Within r2SCAN meta-GGA, ZrNiZn2 in Pmmn is found to have a spectral reflectance R(λ) at 450 nm of 46 %, a spectral reflectance R(λ) at 550 nm of 53 %, a spectral reflectance R(λ) at 633 nm of 53 % and a spectral reflectance R(λ) at 650 nm of 54 %. Within r2SCAN+rVV10, Ti(0001) on a KCl(110) (rock salt structure) substrate is found to have an interfacial distance of 1.98 Å. The (001) surface of RhNbO4 in P2/c (5.1 Å film) was studied in HSE06 hybrid DFT, where its surface electron affinity χ equals 4.74 eV. FeSi64 in P-43m was studied in r2SCAN meta-GGA (remark: without LO-TO splitting), where its highest optical phonon frequency at Γ equals 515 cm^-1.